Computed values

Compound  Symmetry  System  Theory  Remark  Result
chalcopyrite silver aluminum telluride  -  -1.6% [110] uniaxial strain  r2SCAN  without LO-TO splitting  maximum zone-center phonon frequency (no LO-TO splitting) 317 1/cm
Zn3Se2S  Cmc21  -  r²SCAN+rVV10  -  shear modulus 31 GPa; elastic modulus 81 GPa
Zr2Si  I4/mcm  dilute Sb solute  r2SCAN  it replaces Si; with a chemical potential of -2.48 eV for the replaced atom  solution energy relative to the elemental solute -1.96 eV
YAg(111) [Pm-3m] on a La(0001) [P63/mmc] substrate  -  -  r²SCAN+rVV10  -  separation work 1.89 J/m2; shortest nearest-neighbour distance across the interface 3.00 angstrom; ΔΦ (film relative to the substrate) 0.05 eV
brannerite-type zinc metavanadate  C2/m  self-trapped hole  r2SCAN  -  energy gain of the trapped state over the delocalized state 0.05 eV; energy level above the valence band maximum 0.58 eV; structural distortion energy ΔE_dist 0.53 eV
AsS2  P21  -  r²SCAN+rVV10  -  bulk modulus B 18 GPa
RbPbI3  Pnma  -  r²SCAN+rVV10  -  m_h* along c 1.1 m0; hole effective mass along the b axis 1.4 m0; effective mass of holes in the a direction 1.5 m0
Al3ZnCa3Ge2  P-62m  -  r2SCAN  -  average Bader volume of Ca 13.8 Å^3; average Bader volume of Zn 24.6 Å^3; average Bader volume of Al 18.0 Å^3; average Bader volume of Ge 33.6 Å^3
MnCd2KBr8  P-1  -  r²SCAN+U+rVV10  -  N_v at 300 K 9.3e+19 per cm³; ΔE to next VB (same spin) 0.03 eV; energy offset to the valence-band maximum of the other spin channel 0.18 eV
Mn8Ba8O21  Pm  -  r²SCAN+U shifted to the HSE06 gap  -  refractive index n for 589 nm light polarised at 28° to the c axis 2.30; index of refraction at 28° to the a-axis for a wavelength of 589 nm 2.33; n (E ∥ b, λ = 589 nm) 2.40
Ba3Si2P4  C2/c  -  r²SCAN + spin-orbit coupling  The undoped crystal's own electrons and holes change the coefficient by 10 μV/K or more up to 10¹⁹ per cm³ at 900 K, and the second set's often at heavier doping and lower temperature too. Those values, of which some even have their sign reversed, hang on the gap, and on giving electrons and holes the same relaxation time. r2SCAN usually makes a gap too narrow. HSE06 gives these bands a gap of 1.24 eV  intrinsic Seebeck coefficient along the direction of highest electrical conductivity at 600 K -643 μV K⁻¹; intrinsic Seebeck coefficient along the direction of highest electrical conductivity at 900 K -474 μV K⁻¹; thermoelectric power of the undoped crystal along its second-best conducting axis at 600 K -416 μV K⁻¹; thermoelectric power of the undoped crystal along its second-best conducting axis at 900 K -340 μV K⁻¹; thermoelectric power of the undoped crystal along its least conducting principal axis at 600 K -53 μV K⁻¹; thermoelectric power of the undoped crystal along its least conducting principal axis at 900 K -163 μV K⁻¹
magnesium germanide  P-62m  (10-10) facet, film 6.2 angstroms in thickness  rVV10  doubtful  electronic DOS in a window of about ±0.2 eV centered on the Fermi energy 0.648 states/eV per atom